Simulation summary

r²SCAN + spin-orbit coupling gives Cs2NaCoO4 in P21/m a hole-band spin splitting of 0.00 meV, a k-linear spin-splitting coefficient of the valence band of 0.00 eV Å, a spin-splitting energy ΔE (CB) of 0.00 meV and a conduction-band spin-splitting coefficient α of 0.00 eV Å.
r²SCAN + spin-orbit coupling gives orthorhombic P₃N₃Cl₃F₃ in Cmc2₁, No. 36 a hole-band spin splitting of 0.00 meV and a spin-splitting energy ΔE (CB) of 0.00 meV.
r²SCAN + spin-orbit coupling gives C18H4N2O4 in P21/c a hole-band spin splitting of 0.00 meV, a k-linear spin-splitting coefficient of the valence band of 0.00 eV Å, a spin-splitting energy ΔE (CB) of 0.00 meV and a conduction-band spin-splitting coefficient α of 0.00 eV Å.
r²SCAN + spin-orbit coupling gives hexagonal Y₃WO₆(BO₃) in P6₃, No. 173 a hole-band spin splitting of 0.00 meV, a spin-splitting energy ΔE (CB) of 10 meV and a conduction-band spin-splitting coefficient α of 0.08 eV Å.
r²SCAN + spin-orbit coupling predicts that monoclinic Sr₃CaSn₄O₁₂ in Pm, No. 6 has a hole-band spin splitting of 0.00 meV and a spin-splitting energy ΔE (CB) of 0.00 meV.
r²SCAN + spin-orbit coupling predicts that orthorhombic CsSiBO₄ in Pna2₁, No. 33 has a hole-band spin splitting of 0.00 meV and a spin-splitting energy ΔE (CB) of 0.00 meV.
r²SCAN + spin-orbit coupling predicts that orthorhombic Tl₂GaBr₃ in Immm, No. 71 has a hole-band spin splitting of 0.00 meV, a k-linear spin-splitting coefficient of the valence band of 0.00 eV Å, a spin-splitting energy ΔE (CB) of 0.00 meV and a conduction-band spin-splitting coefficient α of 0.00 eV Å.
r²SCAN + spin-orbit coupling gives monoclinic NaCr₂RhO₈ in C2/m, No. 12 a hole-band spin splitting of 0.00 meV, a k-linear spin-splitting coefficient of the valence band of 0.00 eV Å, a spin-splitting energy ΔE (CB) of 0.00 meV and a conduction-band spin-splitting coefficient α of 0.00 eV Å.
r²SCAN + spin-orbit coupling gives orthorhombic K₂CaI₂Br₂ in Immm, No. 71 a hole-band spin splitting of 0.00 meV, a k-linear spin-splitting coefficient of the valence band of 0.00 eV Å, a spin-splitting energy ΔE (CB) of 0.00 meV and a conduction-band spin-splitting coefficient α of 0.00 eV Å.
r²SCAN + spin-orbit coupling gives K2Pb(SO4)2 in R-3m a hole-band spin splitting of 0.00 meV, a k-linear spin-splitting coefficient of the valence band of 0.00 eV Å, a spin-splitting energy ΔE (CB) of 0.00 meV and a conduction-band spin-splitting coefficient α of 0.00 eV Å.
r²SCAN + spin-orbit coupling gives YScOSe2 in P4/nmm a hole-band spin splitting of 0.00 meV, a k-linear spin-splitting coefficient of the valence band of 0.00 eV Å, a spin-splitting energy ΔE (CB) of 0.00 meV and a conduction-band spin-splitting coefficient α of 0.00 eV Å.
r²SCAN + spin-orbit coupling predicts that monoclinic C₇H₆N₂O₃ in P2₁/c, No. 14 has a hole-band spin splitting of 0.00 meV, a k-linear spin-splitting coefficient of the valence band of 0.00 eV Å, a spin-splitting energy ΔE (CB) of 0.00 meV and a conduction-band spin-splitting coefficient α of 0.00 eV Å.